DFT results

In3Ga2AsBi4 [R3m]
functional: r2SCAN+rVV10
cell volume per atom: 33 Å³/atom

KPuTeSe [R3m]
functional: r2SCAN+rVV10
cell volume per atom: 33 Å³/atom